Simulation summary

CaCuN in P63/mmc by hybrid DFT (HSE06) => calculated min. direct gap 0.654 eV
Cd₂HgSeTe₂ in I-4m2, #119 by Stillinger-Weber (force field) => lowest zone-center optical phonon frequency (negative if imaginary) 53.89 1/cm